DFT results

- FeCoPtNi (P2/m): DFT (PBEsol) energy of formation -0.07 eV/atom